HfV2O4 [Imma] | r2SCAN | electron effective mass 1.03 electron masses
Si2H2S3 [P-42_1c] | r2SCAN+rVV10 | electron effective mass 0.97 electron masses
gamma-nitrogen (N) | LDA | electron effective mass 1.22 electron masses
RbAgYBr6 [C2] | r2SCAN+rVV10 | electron effective mass 11.00 electron masses
C15H15N5O2 [P-1] | r2SCAN+rVV10 | electron effective mass 10.00 electron masses
ordered ScSb2O4Br0.5Cl0.5 [I4/mmm] | HSE06 | electron effective mass 0.27 electron masses
SnH4 [I-43m] | rev-vdW-DF2 (remark: doubtful: two programs disagree under rev-vdW-DF2) | electron effective mass 1.75 electron masses
K6Na3GaSb4 [P63/mmc] | r2SCAN+rVV10 | electron effective mass 0.36 electron masses
NaLi2Sb [Amm2] | HSE06 | electron effective mass 0.22 electron masses
MgCd3Te4 [P-43m] | PBEsol | electron effective mass 0.09 electron masses
LiBaPrO3 [P2_1/m] | r2SCAN | electron effective mass 0.64 electron masses
Mg6HgO7 [Immm] | r2SCAN | electron effective mass 0.47 electron masses